First-principles data

With r2SCAN, we obtain for TmNiGa2 intermetallic (space group Cmcm) an imaginary part of the dielectric constant due to interband transitions at 0.5 eV of 45, an imaginary part of the dielectric constant due to interband transitions at 0.75 eV of 28, an imaginary part of the dielectric constant due to interband transitions at 1 eV of 19, an imaginary part of the dielectric constant due to interband transitions at 1.25 eV of 23, an imaginary part of the dielectric constant due to interband transitions at 1.5 eV of 26 and an imaginary part of the dielectric constant due to interband transitions at 2 eV of 23.
Calculations on Ta3W intermetallic (space group Cmmm) with r2SCAN yield an imaginary part of the dielectric constant due to interband transitions at 3 eV of 17 and an imaginary part of the dielectric constant due to interband transitions at 5 eV of 14.